Calculations on K3Ba6BiSb2O3 (C2/m) with DFT (r2SCAN) yield a cell volume V (30 atoms) of 930.0 Å³ and a volume per atom of 31.00 Å³.
With r2SCAN+rVV10, we obtain for KAgRe2O8 (I-4) a unit cell volume (Z = 2) of 354.0 Å³.
With DFT-LDA, we obtain for Mo6AlSn (Pm-3) a volume of the unit cell (8 atoms) of 122.0 Å³.
With MACE-MPA-0 (machine-learned potential), we obtain for Cd2ZnS2Te (Imm2) a unit cell volume of 327.5 Å³ and a number of formula units Z of 2.
Calculations on BaGd2PdO5 (P4/mbm) with DFT (r2SCAN) yield a cell volume V (Z = 2) of 256.9 Å³ and a volume per atom of 14.27 Å³.
Calculations on MgNiGa (I4mm) with PET-OMat-S (machine-learned potential) yield a cell volume V of 89.06 Å³ and a number of formula units Z of 2.
With PBE0-1/3, we obtain for Ga2AlAsSeS2 (Cm) a unit cell volume of 321.6 Å³, a number of formula units Z of 2 and a volume per atom of 22.97 Å³.
With DFT (PBE), we obtain for SrIn2 (P63/mmc) a cell volume V of 183.4 Å³ and a number of formula units Z of 2.
With PET-OMat-S (machine-learned potential), we obtain for Ag3In2Sn2 (I4mm) a cell volume V of 323.9 Å³, a number of formula units Z of 2 and a volume per atom of 23.13 Å³.
With DFT (PBEsol), we obtain for SnH (P42/mmc) a volume of the conventional unit cell of 63.40 Å³ and a number of formula units Z of 2.
With r2SCAN+rVV10, we obtain for Sr3Sc2O5Cl2 (I4/mmm) a cell volume V of 393.6 Å³ and a number of formula units Z of 2.
Calculations on CsTaO3 (Pm-3m) with DFT (PBEsol) yield a cell volume (Z = 1) of 68.79 Å³.
With DFT (r2SCAN), we obtain for CdBeTe2 (I-42d) a volume of the unit cell of 450.9 Å³ and a number of formula units Z of 4.
With r2SCAN+rVV10, we obtain for YZrSb (I4/mmm) a cell volume (Z = 4) of 301.7 Å³ and a volume per atom of 25.14 Å³.
With DFT (r2SCAN), we obtain for Ti3SiCN (P-3m1) a cell volume of 139.7 Å³ and a number of formula units Z of 2.
Calculations on SnGe2 (C2/m) with DFT (r2SCAN) yield a volume of the unit cell of 320.3 Å³ and a number of formula units Z of 4.
Calculations on InCuO (P-42m) with MACE-MPA-0 (machine-learned potential) yield a volume of the unit cell of 214.7 Å³, a number of atoms in the cell of 12 and a volume per atom of 17.89 Å³.
With DFT (PBEsol), we obtain for CaCuSbAs (P4/nmm) a volume of the unit cell (8 atoms) of 169.5 Å³ and a volume per atom of 21.19 Å³.
Calculations on V3FeRu4 (R-3m) with DFT (r2SCAN) yield a volume of the unit cell (hexagonal axes) of 319.4 Å³ and a number of atoms in the cell of 24.
With rVV10, we obtain for MoCo (Pmma) a cell volume V (Z = 2) of 52.76 Å³.
With DFT (PBEsol), we obtain for In2YAlN4 (P3m1) a cell volume V (8 atoms) of 118.1 Å³.
Calculations on PtWS4 (R-3m) with rev-vdW-DF2 yield a conventional cell volume (hexagonal axes, Z = 3) of 345.4 Å³ and a volume per atom of 19.19 Å³.
Calculations on SnSiSe4 (F-43m) with revPBE yield a unit cell volume of 1654 Å³, a number of formula units Z of 4 and a volume per atom of 68.91 Å³.
With mBEEF, we obtain for LaInS3 (Pnma) a cell volume (Z = 4) of 475.2 Å³.